Compound  Space group  Case  Method  Result
monoclinic Zn$_{3}$Mo$_{2}$O$_{9}$(001)/tetragonal calcium molybdate (001)  -  -  r2SCAN+rVV10  work of separation (WoS) 1.06 J/m2; shortest nearest-neighbour distance across the interface 2.11 angstrom; interfacial dipole -0.09 eV
BaLaIn2  P4/mmm  -  DFT-PBEsol  DOS within ~0.2 eV of E$_{F}$ 0.718 states/eV per atom; average band velocity magnitude at E$_{F}$ 3.881 10⁵ m/s; Hill-averaged shear modulus G$_{H}$ 18.54 GPa; polycrystalline Young's modulus (Hill) 47.67 GPa; elastic stiffness coefficient c$_{11}$ 46.87 GPa; elastic stiffness coefficient c$_{12}$ 30.57 GPa
TiIrAu  Cmcm  -  DFT-r2SCAN  abs. cross section per particle volume (small sphere in water, 400–700 nm) 8.6 μm²/μm³; abs. cross section per particle volume (small sphere in water, 700–1350 nm) 2.9 μm²/μm³
Nb2As  Pnma  -  DFT-r2SCAN  Fermi-level density of states 0.52 per eV per atom
GdCmV$_{2}$O$_{8}$  I-4m2  -  DFT-HSE06  calculated energy band gap 4.12 eV
SrPd$_{2}$Si$_{2}$  I4/mmm  -  DFT-r2SCAN  main component V$_{zz}$ of the EFG tensor at Sr -1.43 ×10²¹ V/m²; η$_{Q}$(Sr) 0.00; absolute value of eQV_zz/h at the strontium nucleus 10.6 MHz; highest ν$_{NQR}$(Sr) 1.76 MHz; main component V$_{zz}$ of the EFG tensor at Si 1.65 ×10²¹ V/m²; η$_{Q}$(Si) 0.00
MgMn$_{2}$RuC  P4/mmm  -  DFT-r2SCAN  3d-projected electron count per Mn site in the occupied bands 5.6; mean energy of the filled manganese 3d states measured from the Fermi level -2.89 eV; 4d-projected electron count per Ru site in the occupied bands 7.4; mean energy of the filled ruthenium 4d states measured from the Fermi level -2.57 eV; 2p-projected electron count per C site in the occupied bands 3.5; mean energy of the filled carbon 2p states measured from the Fermi level -5.05 eV
Sr4YZn5  P4/mmm  -  DFT-r2SCAN  L* 79; CIELAB red-green coordinate a* 1; b* (CIELAB color) -1; C* (CIELAB color) 1
Mg2Al2S5  P-3m1  -  r2SCAN+rVV10  formation enthalpy -1.45 eV atom⁻¹
ordered CuAlTe$_{1.5}$Se$_{0.5}$  C2  T/K = 300  r2SCAN+rVV10  κ$_{L}$,a 8.7 W/(m·K); lattice thermal conductivity along the b axis 8.0 W/(m·K); lattice part of the thermal conductivity along c 8.5 W/(m·K)
EuPdSbO6  P-31c  -  DFT-r2SCAN  V/N 13.1 Å^3/atom
PdSe2S4Br2  P-1  -  r2SCAN+rVV10  electron effective mass along a direction 14° from [1−10] 0.50 m0; electron effective mass along a direction 15° from [01−1] 4.1 m0; electron effective mass along a direction 31° from [111] 14 m0
Sc2CuAg  P4/mmm  -  DFT-r2SCAN  absolute value of eQV_zz/h at the copper nucleus 1.53 MHz; highest ν$_{NQR}$(Cu) 0.765 MHz; main component V$_{zz}$ of the EFG tensor at Ag 0.64 ×10²¹ V/m²; η$_{Q}$(Ag) 0.00
TlPbGaS$_{3}$  Cmcm  -  r2SCAN shifted to the HSE06 gap + SOC  refractive index along the a axis at 589 nm 3.47; RI at 589 nm (along b) 3.32; RI at 589 nm (along c) 3.44
NaAlSi$_{2}$O$_{6}$ jadeite  -  T/K = 600  DFT-r2SCAN  cubic anharmonic force as a percentage of the harmonic force at classical thermal displacements 18; Γ$_{4ph}$ as a percentage of Γ$_{total}$ for heat-carrying phonons 16; off-diagonal contribution to lattice thermal conductivity in percent 22
Nb$_{7}$Ni  Im-3m  in the unit cell of V$_{7}$Ni  DFT-PBEsol  highest spin moment of any atom 0.000 Bohr magnetons; Voigt-Reuss-Hill Poisson ratio ν$_{VRH}$ 0.359; polycrystalline longitudinal sound velocity 7.650 km s⁻¹; S-wave velocity of the polycrystalline material 3.589 km s⁻¹; Debye temperature from elastic constants 518.2 K